Simulation summary

## FePt6Au (space group P4/mmm)
SCAN results
net moment: 4.90 μB/formula unit

## Na16Hg3Te8 (space group R-3m)
r²SCAN results
total spin moment: 0.00 μB/formula unit